1. SnNb4SiC2 [P-6m2]: DFT (r2SCAN) electron occupation of the 3p subshell per silicon atom 2.7, centre of gravity of the occupied Si 3p states with respect to the Fermi energy -3.14 eV, electron occupation of the 2p subshell per carbon atom 3.1, centre of gravity of the occupied C 2p states with respect to the Fermi energy -4.64 eV